DFT results

Formula; Space group; Functional; Specific heat capacity at constant volume cV (T = 298 K) [J/(g K)]
Ta2CaO6; C2/m; r2SCAN; 0.339